Computed values

Q: What does r²SCAN+D3(BJ) give for monoclinic Re2WMoS4Te4 [Cm]?
A: The unit cell volume is 517.3 Å³, the number of atoms in the cell is 24 and the volume per atom is 21.55 Å³.

Task: estimate the PET-OMat-S (machine-learned potential) result for tetragonal Al4NiCuPt4Ru6 [I4/mmm].
Answer: unit cell volume (32 atoms) 445.0 Å³

Task: estimate the r2SCAN result for CaRhSn5 [P4/mmm].
Answer: unit cell volume 170.0 Å³ and number of atoms in the cell 7

Task: estimate the r²SCAN+D3(BJ) result for 4H-Ag [P6_3/mmc].
Answer: unit cell volume (4 atoms) 67.57 Å³

Q: What does LDA give for hexagonal Sr3K3P2Sb [P-62m]?
A: The unit cell volume (9 atoms) is 273.9 Å³.

Q: What does rigid-ion Morse (force field) give for cubic Ca3BaO4 [Pm-3m]?
A: The unit cell volume is 124.4 Å³, the number of formula units Z is 1 and the volume per atom is 15.55 Å³.

Q: What does r2SCAN give for tetragonal PtRhSr2N [P4/mmm]?
A: The unit cell volume (5 atoms) is 106.5 Å³.

Q: What does r2SCAN give for tetragonal Zn5S4Se [I-4m2]?
A: The unit cell volume is 403.0 Å³ and the number of formula units Z is 2.

Task: estimate the PET-OMat-S (machine-learned potential) result for MoWO6 [P4mm].
Answer: unit cell volume (8 atoms) 114.4 Å³

Q: What does SevenNet-l3i5 (machine-learned potential) give for tetragonal Ni3Pd3CoMn [P-4m2]?
A: The unit cell volume is 103.5 Å³ and the number of atoms in the cell is 8.

Q: What does rVV10 give for trigonal Pt2S3Se [P3m1]?
A: The unit cell volume is 118.6 Å³ and the number of formula units Z is 1.

Task: estimate the r²SCAN+D3(BJ)-ATM result for tetragonal InRu4Sc5 [P4/mmm].
Answer: unit cell volume 173.6 Å³, number of formula units Z 1 and volume per atom 17.36 Å³

Q: What does SevenNet-l3i5 (machine-learned potential) give for monoclinic Zn3SnO4 [C2/m]?
A: The unit cell volume (16 atoms) is 198.1 Å³.

Q: What does r2SCAN give for Ca2AuP [Cmcm]?
A: The unit cell volume is 425.8 Å³ and the number of atoms in the cell is 16.

Task: estimate the r2SCAN result for La4SeS3Cl4 [Pm].
Answer: unit cell volume (12 atoms) 292.8 Å³

Task: estimate the r2SCAN result for tetragonal Ga3Sr5 [I4/mcm].
Answer: unit cell volume (32 atoms) 1133 Å³ and volume per atom 35.40 Å³

Task: estimate the PBEsol result for monoclinic Ge3Si3N8 [Pm].
Answer: unit cell volume 161.7 Å³, number of formula units Z 1 and volume per atom 11.55 Å³

Q: What does r2SCAN give for orthorhombic ZnGeO2 [Pna2_1]?
A: The unit cell volume (Z = 4) is 246.2 Å³ and the volume per atom is 15.39 Å³.

Task: estimate the r2SCAN result for cubic In2Ge2O7 [Fd-3m].
Answer: unit cell volume (88 atoms) 924.0 Å³

Task: estimate the MS2 result for K2AgIn3Se6 [C2/c].
Answer: unit cell volume 2924 Å³, number of atoms in the cell 96 and volume per atom 30.46 Å³

Task: estimate the MACE-MPA-0 (machine-learned potential) result for monoclinic WZn3N4 [Pm].
Answer: unit cell volume 102.7 Å³ and number of formula units Z 1

Q: What does MACE-MPA-0 (machine-learned potential) give for fcc Cd?
A: The unit cell volume is 90.52 Å³ and the number of atoms in the cell is 4.

Task: estimate the r2SCAN result for Li2SiSeS2 [Cmc21].
Answer: unit cell volume 497.3 Å³ and number of formula units Z 4

Q: What does r²SCAN+rVV10 give for monoclinic BeTl2Br4 [P2_1/m]?
A: The unit cell volume (Z = 2) is 421.4 Å³.

Q: What does PBEsol+D3(BJ) give for Zn3AsCl2I [Pm]?
A: The unit cell volume (7 atoms) is 178.5 Å³.

Task: estimate the HISS+SOC result for orthorhombic Ru2YAsP [Fmm2].
Answer: unit cell volume (Z = 4) 321.0 Å³ and volume per atom 16.05 Å³

Task: estimate the vdW-DF-C09 result for orthorhombic SnAu [Pnma] (remark: doubtful: it relaxed to a cell whose proportions differ from the given one's by over 8%).
Answer: unit cell volume 173.6 Å³, number of formula units Z 4 and volume per atom 21.70 Å³

Task: estimate the r²SCAN+rVV10 result for orthorhombic AlIn2P3 [Imm2].
Answer: unit cell volume (Z = 2) 283.2 Å³ and volume per atom 23.60 Å³

Q: What does r²SCAN+rVV10 give for vacancy-ordered double perovskite K2TiCl6 [Fm-3m]?
A: The unit cell volume is 908.3 Å³, the number of formula units Z is 4 and the volume per atom is 25.23 Å³.

Task: estimate the AM05 result for tetragonal TaVO4 [P-4m2].
Answer: unit cell volume (Z = 1) 58.96 Å³ and volume per atom 9.827 Å³

Q: What does r²SCAN+U give for trigonal V5Rb3O14 [P31m]?
A: The unit cell volume is 348.9 Å³ and the number of formula units Z is 1.

Task: estimate the HSE06 result for Ca4PS2Cl [I4/mmm].
Answer: unit cell volume (16 atoms) 383.7 Å³